DFT results

## monoclinic Mo2SbAs3O12 (Pm)
DFT-r2SCAN results
total spin moment: 0.00 μB/formula unit

## tetragonal RhBC2N2 (P-4m2)
DFT-r2SCAN results
total spin moment: 0.00 μB/formula unit

## cubic Laves phase LaRu2
DFT-PBEsol results
total spin moment: 0.00 μB/formula unit

## tetragonal TiPtCuAu (I-4m2)
DFT-r2SCAN results
remark: another spin order may be lower
total spin moment: 0.59 μB/formula unit

## galaxite (MnAl2O4)
RPBE results
remark: in its own antiferromagnetic order
total spin moment: 0.00 μB/formula unit

## L12 ThIn3
DFT-r2SCAN results
total spin moment: 0.00 μB/formula unit

## tetragonal MoO2 (I41/amd)
DFT-r2SCAN results
total spin moment: 0.00 μB/formula unit

## Sr2FeOsO6 (I4/m)
DFT-r2SCAN results
total spin moment: 0.00 μB/formula unit

## tetragonal SrCaMn2O6 (I-42m)
r2SCAN+U results
total spin moment: 0.00 μB/formula unit

## NaEuP2S6 (P-1)
DFT-r2SCAN results
total spin moment: 6.0 μB/formula unit

## rhombohedral SrPuN2 (R-3m)
DFT-r2SCAN results
total spin moment: 4.0 μB/formula unit

## La2Te3O12 (C2/c)
DFT-HSE06 results
total spin moment: 0.00 μB/formula unit